Computed values

According to r2SCAN, monoclinic ordered Mg<sub>0.75</sub>Zn<sub>0.25</sub>O (space group C2/m) (+1.5% biaxial strain in the (100) plane) has a mean atomic volume of 9.6 A^3/atom.